First-principles data

When a trigonal MgCa2O3(21-32) slab (P-3m1) (top layer MgCa2O3, then MgCa2O3) is calculated with DFT (r2SCAN), the E_CBM − ESS (lowest unoccupied surface state) is 1.09 eV and the mean of the two principal surface stresses (tension positive) is 1.2 N/m. We ran DFT (r2SCAN) on a tetragonal CoCaN(001) slab (P42/mmc) (top layer a half layer of Ca, then CoN) (remark: The ionisation energy lies outside the usual range, so it may be wrong) and found that its E_CBM − ESS (lowest unoccupied surface state) is 0.25 eV and its mean of the two principal surface stresses (tension positive) is -0.2 N/m. When an orthorhombic NiSO4(001) slab (Cmcm) (top layer a half layer of Ni, then O) is calculated with r2SCAN+U, the E_CBM − ESS (lowest unoccupied surface state) is 1.10 eV and the mean of the two principal surface stresses (tension positive) is -0.3 N/m. We ran r2SCAN+U on the (011) surface of V2SiO5 (Fddd) (ending in half a plane of V over O) and found that its E_CBM − ESS (lowest unoccupied surface state) is 0.12 eV and its mean of the two principal surface stresses (tension positive) is -0.6 N/m.